Calculated properties

Calculations on La3Y2In3 (space group Immm) with r²SCAN yield a bare intraband plasma frequency ħω_p of 2.54 eV, a smallest principal Drude plasma energy ħω_p of 1.62 eV, a lowest volume plasmon energy Ep of 11.63 eV, a −ε′/ε″ (633 nm) of 0.15, a solar absorptance at zero transmittance of 42 % and a T_vis of a 10 nm film of 23 %.